{"compound": "monoclinic Ba3Ti4O9", "space_group": "C2, monoclinic", "system": "(100) face, O-terminated, with Ba beneath, from the bulk band edges", "method": "r2SCAN+U", "remark": "The ionisation energy lies outside the usual range, so it may be wrong", "surface ionization energy [eV]": 1.78}
{"compound": "triclinic Ba4ZrN4", "space_group": "P-1, triclinic", "system": "(001) face, Ba-terminated, with BaN2 beneath, from the bulk band edges", "method": "r2SCAN", "remark": "The ionisation energy lies outside the usual range, so it may be wrong", "surface ionization energy [eV]": 1.08}
{"compound": "triclinic sodium dipotassium citrate (C6H5K2NaO7)", "space_group": "P-1, triclinic", "system": "(010) face, K-terminated, with 2 O beneath, from the bulk band edges", "method": "r2SCAN+rVV10", "surface ionization energy [eV]": 4.91}
{"compound": "rhombohedral HgZnSeS", "space_group": "R3m, rhombohedral", "system": "(11-20) face", "method": "r2SCAN", "surface ionization energy [eV]": 5.49}
{"compound": "orthorhombic Sr2Al6O11", "space_group": "Pnnm, orthorhombic", "system": "(001) face, terminated by AlO2 (out of AlO4), with Sr4Al2O6 beneath, from the bulk band edges", "method": "r2SCAN", "surface ionization energy [eV]": 5.95}
{"compound": "tetragonal MgGa2GeN4", "space_group": "I-42m, tetragonal", "system": "(102) face", "method": "r2SCAN+rVV10", "surface ionization energy [eV]": 5.30}
{"compound": "monoclinic ordered Sn0.5Ge0.5Te", "space_group": "Cm, monoclinic", "system": "(010) face, 8.6 Å thick", "method": "r2SCAN", "surface ionization energy [eV]": 4.84}
{"compound": "tetragonal KNaGdNbO5", "space_group": "P4/nmm, tetragonal", "system": "(001) face, terminated by half a layer of K, with O beneath, from the bulk band edges", "method": "r2SCAN", "surface ionization energy [eV]": 3.84}
{"compound": "triclinic Sc2V3O8", "space_group": "P-1, triclinic", "system": "(010) face, O-terminated, with O and ScV beneath, from the bulk band edges", "method": "r2SCAN+U", "surface ionization energy [eV]": 4.51}
{"compound": "orthorhombic LaOS", "space_group": "Cmce, orthorhombic", "system": "(110) face, La-terminated, with S beneath, from the bulk band edges", "method": "r2SCAN", "surface ionization energy [eV]": 3.36}
{"compound": "monoclinic SbAs3Se6", "space_group": "P2_1/m, monoclinic", "system": "(001) face, Se-terminated, with AsSe beneath, from the bulk band edges", "method": "r2SCAN+rVV10", "surface ionization energy [eV]": 5.01}
{"compound": "cubic ordered In0.75Al0.25Sb", "space_group": "P-43m, cubic", "system": "(210) face, Sb-terminated, with InAl beneath, from the bulk band edges", "method": "r2SCAN+rVV10", "surface ionization energy [eV]": 4.51}
{"compound": "tetragonal NaAgF4", "space_group": "I4/mcm, tetragonal", "system": "(001) face, terminated by half a layer of Ag, with 2 F beneath, from the bulk band edges", "method": "HSE06", "surface ionization energy [eV]": 10.35}
{"compound": "monoclinic Cs2ZrCl4Br2", "space_group": "C2/m, monoclinic", "system": "(001) face, 12.2 Å thick", "method": "r2SCAN", "surface ionization energy [eV]": 6.79}
{"compound": "triclinic lithium sodium carbonate (NaLiCO3)", "space_group": "P1, triclinic", "system": "(001) face, Na-terminated, with O beneath, from the bulk band edges", "method": "HSE06", "surface ionization energy [eV]": 5.87}
{"compound": "monoclinic barium orthogermanate (Ba2GeO4)", "space_group": "P2_1/c, monoclinic", "system": "(001) face, Ba-terminated, with O beneath, from the bulk band edges", "method": "HSE06", "surface ionization energy [eV]": 5.16}